Task: estimate the r²SCAN+U result for the (100) surface of magnesiochromite (MgCr₂O₄) (top layer a half-occupied layer of Cr, then 2 O).
Answer: calculated band gap at the surface 1.27 eV

Task: estimate the r2SCAN result for the sodium gold indium oxide Na₃AuIn₃O₈ (C2/m, No. 12).
Answer: separation of the two highest valence bands in the VBM spin channel 0.99 eV

Q: What does QSGW with the vertex give for rock-salt BaTe (structure from r2SCAN with the rVV10 vdW correction)?
A: The calculated direct gap Eg^dir is 3.52 eV.

Q: What does r²SCAN with HSE06 band edges give for a Si substitutional on Ti in brookite TiO₂ (in the growth environment that most promotes this defect)?
A: The defect formation energy of the +3 charge state for EF at the valence band edge is -1.29 eV.

Task: estimate the LDA result for intermetallic TaCoCu₂Al₄ (P4/mmm, No. 123).
Answer: electronic density of states near the Fermi level (within about 0.2 eV) 0.598 states/eV per atom

Q: What does r²SCAN with HSE06 band edges give for a Cl substitutional on O in orthorhombic perovskite ScAlO₃ (4c site (0.46, 0.25, 0.62)) (remark: further charges may be stable)?
A: The zero-phonon transition energy for hole capture by the q = 0 defect is 5.64 eV, the relaxation energy for hole capture in charge state 0 is 0.86 eV, the mean phonon energy ħω for hole capture at q = 0 is 70 meV, the lower limit of the Huang-Rhys parameter for hole capture at q = 0 is 12.4, the classical barrier for nonradiative hole capture in charge state 0 is 6.62 eV and the emission peak energy for radiative hole capture in charge state 0 is 4.77 eV.

Q: What does r²SCAN+SOC give for the (010) surface of Cs₂Al₂P₂S (C2/m, No. 12) (7.9 Å thick layer)?
A: The valence band maximum below the vacuum level is 4.01 eV.

Task: estimate the r²SCAN with spin–orbit coupling result for Co2Ni3Rh2 (C2/m).
Answer: orbital moment μL of Co for b-axis magnetisation 0.083 μB